First-principles data

orthorhombic Al1 Ti1 W1 [Fmm2] / DFT (LDA) / unit cell volume 551.4 Å³ / number of atoms in the cell 36
orthorhombic Co1 Cu1 Ni1 Ti1 [Pmmm] / DFT-HSE06 / unit cell volume 46.22 Å³ / number of formula units Z 1 / volume per atom 11.56 Å³
tetragonal Nb1 O1 Ta1 [P4mm] / r²SCAN+D3(BJ) / unit cell volume (Z = 2) 79.48 Å³
triclinic Gd4 Hf2 Ni1 O12 [P-1] / DFT-r2SCAN / unit cell volume 241.5 Å³ / number of atoms in the cell 19